PrYbSe3 in Cmcm / r²SCAN+rVV10 / small-sphere absorption in water over the 400–700 nm range 4.2 μm²/μm³ / small-sphere absorption in water over the 700–1350 nm range 4.4 μm²/μm³
SrCu₂Ga₅ in Immm / r2SCAN meta-GGA / small-sphere absorption in water over the 400–700 nm range 11 μm²/μm³ / small-sphere absorption in water over the 700–1350 nm range 3.6 μm²/μm³
Cu₂PdAsSe₄ in I-4 / r2SCAN meta-GGA / small-sphere absorption in water over the 400–700 nm range 19 μm²/μm³ / small-sphere absorption in water over the 700–1350 nm range 13 μm²/μm³
RhCuSn4 in I4/mcm / r2SCAN meta-GGA / small-sphere absorption in water over the 400–700 nm range 11 μm²/μm³ / small-sphere absorption in water over the 700–1350 nm range 2.9 μm²/μm³
MgPt4ZnGa2 in R-3m / r2SCAN meta-GGA / small-sphere absorption in water over the 400–700 nm range 26 μm²/μm³ / small-sphere absorption in water over the 700–1350 nm range 4.0 μm²/μm³
Sc₂CoCuGa₄ in Amm2 / r2SCAN meta-GGA / small-sphere absorption in water over the 400–700 nm range 14 μm²/μm³ / small-sphere absorption in water over the 700–1350 nm range 4.8 μm²/μm³
CaNb₆Sn₆ in P6/mmm / r2SCAN meta-GGA / small-sphere absorption in water over the 400–700 nm range 14 μm²/μm³ / small-sphere absorption in water over the 700–1350 nm range 5.2 μm²/μm³
Mg2Rh9Zn in P4/mmm / r2SCAN meta-GGA / small-sphere absorption in water over the 400–700 nm range 11 μm²/μm³ / small-sphere absorption in water over the 700–1350 nm range 2.0 μm²/μm³
InGa8 in I4/mmm / r2SCAN meta-GGA / small-sphere absorption in water over the 400–700 nm range 2.1 μm²/μm³ / small-sphere absorption in water over the 700–1350 nm range 0.75 μm²/μm³
NH₄AgBr₃ in P-4m2 / r2SCAN meta-GGA / small-sphere absorption in water over the 400–700 nm range 13 μm²/μm³ / small-sphere absorption in water over the 700–1350 nm range 38 μm²/μm³
Zr₃Ru₄Al in R-3m / r2SCAN meta-GGA / small-sphere absorption in water over the 400–700 nm range 8.3 μm²/μm³ / small-sphere absorption in water over the 700–1350 nm range 4.2 μm²/μm³
LaAgZn2 in Pnma / r2SCAN meta-GGA / small-sphere absorption in water over the 400–700 nm range 19 μm²/μm³ / small-sphere absorption in water over the 700–1350 nm range 5.6 μm²/μm³
full-Heusler Mn₂VSi / r2SCAN meta-GGA / small-sphere absorption in water over the 400–700 nm range 5.5 μm²/μm³ / small-sphere absorption in water over the 700–1350 nm range 1.8 μm²/μm³
Zn₆Ga₈Al in P-31m / r2SCAN meta-GGA / small-sphere absorption in water over the 400–700 nm range 4.9 μm²/μm³ / small-sphere absorption in water over the 700–1350 nm range 1.4 μm²/μm³
MgIrP in Pnma / r2SCAN meta-GGA / small-sphere absorption in water over the 400–700 nm range 14 μm²/μm³ / small-sphere absorption in water over the 700–1350 nm range 5.5 μm²/μm³
ordered Hf₀.₂₅Zr₀.₇₅Cu in Cm / r2SCAN meta-GGA / small-sphere absorption in water over the 400–700 nm range 19 μm²/μm³ / small-sphere absorption in water over the 700–1350 nm range 4.5 μm²/μm³